rubidium thorium sulfide Rb₂Th₂S₅ (No. 64), T = 300 K by r2SCAN+rVV10 → median speed (heat carriers along the worst direction) 1.7 km/s, median lifetime (heat carriers along the worst direction) 17 ps
C28H22N2O18Sm2 (P-1) by r2SCAN+rVV10 (remark: 4f levels left out) → energy above hull 171 meV/atom, density 2.34 g/cm³
ThCr2Si2-type Co₂Si₂Sm by r²SCAN → colour CIELAB (L*) 70, colour CIELAB (a*) 2, colour CIELAB (b*) 2, colour CIELAB (C*) 3
Br₇SSc₃ (No. 156) by r2SCAN+rVV10 → formation energy -1.97 eV per atom
As₃SbSn₂Zn₂ (No. 5), hole transport by r2SCAN + SOC (remark: The undoped crystal's own electrons and holes change the coefficient by 10 μV/K or more up to 10¹⁸ per cm³ at 300 K, up to 10¹⁹ at 600 K and up to 10¹⁹ at 900 K, and the second set's often at heavier doping and lower temperature too. Those values, of which some even have their sign reversed, hang on the gap, and on giving electrons and holes the same relaxation time. r2SCAN usually makes a gap too narrow. HSE06 gives these bands a gap of 0.46 eV) → highest power factor over relaxation time (with a coefficient of at least 100 microvolt per K, 300 K) 4.6 ×10¹⁰ W/(m K² s), highest power factor over relaxation time (with a coefficient of at least 100 microvolt per K, 600 K) 21 ×10¹⁰ W/(m K² s), highest power factor over relaxation time (with a coefficient of at least 100 microvolt per K, 900 K) 48 ×10¹⁰ W/(m K² s)
C₁₂H₈CoN₂O₆ (No. 15) by r2SCAN+rVV10 → distance to the next valence band of its spin 0.00 eV
manganese tin sulfide Mn₂SnS₆ (No. 12) by r2SCAN+rVV10 shifted to the HSE06 gap → refractive index at long wavelengths 3.43, electronic permittivity 11.8, refractive index at 589 nm 4.19, birefringence at long wavelengths 0.606, birefringence at 589 nm 0.983, onset of direct absorption at 1 per μm 1.40 eV
Ba2CuWO6 (I4/mmm), at 300 K by r²SCAN → lattice thermal conductivity 5.1 W/(m K), isotopically pure lattice thermal conductivity 5.1 W/(m K), lattice thermal conductivity in 100 nm grains 3.9 W/(m K), lattice thermal diffusivity 2.0 mm²/s, isochoric heat capacity 2.51 MJ/(m³ K), heat capacity weighted anharmonic linewidth percent of frequency 2.1